{"formula": "L12 CoNi3", "xc": "PBEsol+DMFT", "Sommerfeld coefficient [mJ/(mol K²)]": 112.48}